Computed values

copper gallium selenide CuGaSe₂ (P3m1) by r2SCAN meta-GGA → solar absorptance of an opaque sample 74 %, visible light transmission (VLT) through a 10 nm film 58 %, width of the energy range where the principal components of Re ε differ in sign 0.02 eV, average interband ε₂ between 800 and 2500 nm 1.9
YbCN₃H₃ (P6₃/m) by r2SCAN meta-GGA → solar absorptance of an opaque sample 86 %, visible light transmission (VLT) through a 10 nm film 83 %, width of the energy range where the principal components of Re ε differ in sign 0.00 eV, average interband ε₂ between 800 and 2500 nm 1.5